DFT results

- Ti3CoSi8 in Pm-3m, #221: PET-OMat-S (machine-learned potential) unit cell volume 196.9 Å³, number of formula units Z 1
- Mg2LaSmCu4 in P-6m2, #187: MACE-MPA-0 (machine-learned potential) volume of the unit cell 164.3 Å³, number of formula units Z 1
- CsCl-type PtHf: PET-OMat-S (machine-learned potential) cell volume 36.83 Å³, number of atoms in the cell 2
- Y8CrCo15 in R-3m, #166: DFT (r2SCAN) unit-cell volume (hexagonal axes) 1129 Å³, number of formula units Z 3
- KV4C3O2 in R-3m, #166: DFT (r2SCAN) volume of the unit cell (hexagonal axes, Z = 3) 301.2 Å³
- PdCu2Au2 in I4/mmm, #139: DFT (r2SCAN) unit cell volume 145.9 Å³, number of formula units Z 2
- ordered Hf0.5Ti0.5N in Pmmn, #59: DFT-PBE unit cell volume 85.82 Å³, number of atoms in the cell 8
- NbAs in I4_1md, #109: optB88-vdW cell volume V 144.3 Å³, number of formula units Z 4
- CrOs3B8 in P6_3/mmc, #194: DFT (r2SCAN) volume of the unit cell 209.0 Å³, number of formula units Z 2
- Hf2TiO6 in Pbcn, #60: DFT (r2SCAN) volume of the conventional unit cell (36 atoms) 411.8 Å³, volume per atom 11.44 Å³
- ScSe2 in Pmmn: PET-OMAD-S (machine-learned potential) volume of the unit cell (6 atoms) 117.3 Å³
- VZrRuN3 in P-6, #174: DFT-PBEsol unit-cell volume 62.66 Å³, number of atoms in the cell 6
- In3Al2N4As in R3m, #160: PET-MAD-S 1.6 (machine-learned potential) unit-cell volume (hexagonal axes, 30 atoms) 467.0 Å³
- Ba4Cu3Ge20 in Pm-3n: PBE+D3 volume of the unit cell 1214 Å³, number of atoms in the cell 54, volume per atom 22.48 Å³
- ScMgZn3 in Cmcm, #63: DFT (r2SCAN) volume of the conventional unit cell 347.0 Å³, number of atoms in the cell 20
- MgHg3Te4 in P-4m2: DFT (r2SCAN) volume of the conventional unit cell (8 atoms) 280.4 Å³
- rock-salt MgSe in Fm-3m, #225: DFT-PBE cell volume 167.1 Å³, number of formula units Z 4, volume per atom 20.89 Å³
- L12 Pt3Ag in Pm-3m: vdW-DF-cx cell volume V 61.89 Å³, number of formula units Z 1
- Pt3Si2 in Cmcm, #63: MACE-MPA-0 (machine-learned potential) unit-cell volume (Z = 4) 305.3 Å³, volume per atom 15.27 Å³
- ordered Mg0.25Cd0.25Zn0.5S in R3m, #160: PET-OMAD-S (machine-learned potential) cell volume (hexagonal axes) 513.1 Å³, number of atoms in the cell 24
- Nb4PbC2 in R-3m: HSEsol conventional cell volume (hexagonal axes, 21 atoms) 315.1 Å³
- Sc2ZrPd3 in P4/mmm, #123: DFT (r2SCAN) cell volume (6 atoms) 108.4 Å³, volume per atom 18.06 Å³
- V5MoN6 in P-62m, #189: DFT (r2SCAN) unit-cell volume 105.0 Å³, number of atoms in the cell 12, volume per atom 8.750 Å³
- ilmenite ZnSnO3: DFT (r2SCAN) unit-cell volume (hexagonal axes) 342.0 Å³, number of atoms in the cell 30